| formula | symmetry | functional | formation enthalpy [eV/atom] |
|---|---|---|---|
| Ti2Cr2GaC3 | P63/mmc | PBEsol | -0.56 |